Ra$_{2}$GdCu$_{2}$CoO$_{7}$ in No. 47 / r²SCAN+U / mean Bader charge on radium atoms 1.60 e / mean Bader charge on gadolinium atoms 2.16 e / mean Bader charge on copper atoms 1.09 e / mean Bader charge on cobalt atoms 1.33 e / mean Bader charge on oxygen atoms -1.27 e
Cs$_{2}$BaPa$_{2}$O$_{7}$ in No. 139 / r²SCAN / density of states effective mass for electrons 9.4 m_0 / effective density of states for electrons at T = 300 K 7.2e+20 cm⁻³ / splitting between the lowest and second-lowest conduction bands 0.00 eV / hole mass 1.7 m_0 / density of states effective mass of holes 1.8 m_0 / valence-band effective DOS at 300 K 6.2e+19 cm⁻³
Tl3Y2PuS6 in C2/m / HSE06 / computed VBM–CBM gap 2.31 eV
CO$_{2}$ phase III / rev-vdW-DF2 / enthalpy of formation -1.36 eV atom⁻¹
Zn$_{2}$(PO$_{4}$)(OH) in No. 2, temperature: 300 K / r²SCAN / frequency below which phonons contribute 50% of κ$_{L}$ 46 cm⁻¹ / frequency below which phonons contribute 90% of κ$_{L}$ 142 cm⁻¹
Ca5ZnO6 in C2/m, O vacancy, site 8j at 0.24 0.34 0.75 / HSE06 / ε(2+/+) − E$_{v}$ 2.86 eV / E$_{c}$ − ε(2+/+) 2.28 eV / ε(+/0) − E$_{v}$ 3.38 eV / E$_{c}$ − ε(+/0) 1.77 eV
LiGeSbTe$_{3}$ in No. 156 / HSE06 / net magnetization 0.00 μB per atom
SrGa$_{12}$O$_{19}$ in No. 194 / r²SCAN / cell volume per atom 10.4 Å³/atom
Ba$_{2}$Ge in No. 62, arsenic-on-germanium substitution / HSE06 (remark: further charges may be stable) / ε(+/0) − E$_{v}$ 0.31 eV / E$_{c}$ − ε(+/0) 0.00 eV
BaCa$_{4}$Ag$_{2}$ in No. 11 / r²SCAN / net magnetization 0.04 μB per atom
SrWON$_{2}$ in No. 1, carbon-on-nitrogen substitution, site at 1.0 0.03 0.5, multiplicity 1, Wyckoff letter a / HSE06 / ε(0/−) − E$_{v}$ 0.69 eV / E$_{c}$ − ε(0/−) 0.72 eV
C$_{6}$H$_{4}$N$_{2}$O$_{7}$U in No. 19 / r²SCAN+rVV10 shifted to the HSE06 gap / long-wavelength refractive index 1.78 / high-frequency dielectric constant 3.17 / n(589 nm) 1.82 / birefringence in the long-wavelength limit 0.224 / birefringence Δn at 589 nm 0.255 / V-number 28
Na$_{5}$NpS$_{5}$ in No. 12 / r²SCAN / mean Bader charge on sodium atoms 0.86 e / mean Bader charge on neptunium atoms 2.08 e / mean Bader charge on sulfur atoms -1.27 e
Y$_{3}$AuC in No. 62 / r²SCAN / average interband contribution to Im(ε) in the 800–2500 nm range 20
La$_{2}$GaSn$_{2}$ in No. 12 / r²SCAN / ε″ (interband, 3 eV) 16 / ε″ (interband, 5 eV) 8.5
3C-SiC in F-43m, Al on Si's site next to a vacancy of Si / r²SCAN (remark: Al_Si–v_Si(-1) can rearrange into a lower defect; Al_Si–v_Si can rearrange into a lower defect) / ε(−/2−) − E$_{v}$ 1.38 eV
Ca$_{2}$Rh$_{2}$ZnAl in No. 72 / r²SCAN / zz component of the Ca electric-field-gradient tensor in its principal axis system 0.83 ×10²¹ V/m² / EFG asymmetry parameter η at the Ca site 0.20 / Ca quadrupolar coupling constant C$_{Q}$ (absolute value) 0.815 MHz / position of the highest-frequency peak in the calcium NQR spectrum 0.174 MHz / zz component of the Rh electric-field-gradient tensor in its principal axis system 2.15 ×10²¹ V/m² / EFG asymmetry parameter η at the Rh site 0.76
MgNbFe$_{4}$ in No. 216 / r²SCAN / mean Bader charge on magnesium atoms 1.57 e / mean Bader charge on niobium atoms 0.72 e / mean Bader charge on iron atoms -0.57 e
Ba(PF$_{6}$)F in No. 2, sodium-on-barium substitution / HSE06 (remark: further charges may be stable) / ε(0/−) − E$_{v}$ 1.46 eV / E$_{c}$ − ε(0/−) 7.22 eV
Y4ScAlN6 in C2/m / HSE06 / ρ 5.412 g/cm³ / avg. NN distance r$_{NN}$ 2.272 Å / length of lattice vector a 5.813 Å / cell parameter along the b axis 9.933 Å / unit-cell parameter c 5.812 Å / angle β between the conventional lattice vectors a and c 110.7 deg
Li$_{2}$MnPaSe$_{4}$ in No. 119 / r²SCAN / net magnetization 0.00 μB per atom
CaCr(PO$_{4}$)$_{2}$ (0 0 1) in No. 12, outermost layer a half-occupied layer of Ca, subsurface O / r²SCAN / isotropic part of the surface stress tensor (positive for tension) -0.6 N/m
ScAgIn in Pm / HISS / electronic DOS in a window of about ±0.4 eV centered on the Fermi energy 0.506 states/eV per atom
ordered In$_{0.25}$Ga$_{0.75}$N in No. 38, +2% (001) biaxial strain / GFN1-xTB (tight binding) / total energy per atom referenced to zero strain 4.442 meV atom⁻¹ / average in-plane stress (tensile positive) 2.514 GPa
YRhZn$_{2}$ in No. 63 / r²SCAN / ε$_{1}$ at 633 nm -8.8 / imaginary dielectric function ε$_{2}$(633 nm) 15
La$_{6}$Ru$_{2}$RhPt in No. 146 / r²SCAN / reflectivity (450 nm) 51 % / reflectivity (550 nm) 52 % / reflectivity (633 nm) 50 % / reflectivity (650 nm) 51 %
C$_{3}$H$_{3}$InO$_{6}$ in No. 173, native oxygen interstitial, reservoirs: phases into which the host would decompose / r²SCAN+rVV10 with HSE06 band edges / E$_{form}$ at the VBM (q = +1) 2.81 eV / E$_{form}$ at the VBM (q = 0) 3.77 eV / E$_{form}$ at the VBM (q = -1) 6.75 eV / E$_{form}$ at the VBM (q = -2) 10.90 eV
YMnIn in No. 12 / r²SCAN / Debye temperature from elastic wave velocities 277.9 K
amorphous In88W12 oxide / r²SCAN+rVV10 (remark: a learned potential made the glass; this method failed its lab check; its conductivities tend to be low) / k$_{AF}$ (T = 300 K) 0.734 W/m-K / thermal diffusivity at 300 K 0.301 mm²/s
Sc4SnSiC2 in P-6m2 / r²SCAN / ε″ (interband, 0.5 eV) 6.7 / ε″ (interband, 0.75 eV) 3.5 / ε″ (interband, 1 eV) 4.6 / ε″ (interband, 1.25 eV) 16 / ε″ (interband, 1.5 eV) 24 / ε″ (interband, 2 eV) 18
KTlAl$_{2}$I$_{8}$ in No. 148 / r²SCAN+rVV10 / mean Bader charge on potassium atoms 0.90 e / mean Bader charge on thallium atoms 0.64 e / mean Bader charge on aluminum atoms 2.19 e / mean Bader charge on iodine atoms -0.74 e
Ba$_{4}$PtPd in No. 12 / r²SCAN / lowest zone-centre optic mode frequency (negative when imaginary) 37.49 cm⁻¹